First-principles data

formula	symmetry	method	result
K2AuBr3Cl	Amm2	DFT-r2SCAN	conventional cell volume 461.8 Å³; number of atoms in the cell 14
MoOCl4	I4, tetragonal	r2SCAN+rVV10	unit cell volume (Z = 2) 275.6 Å³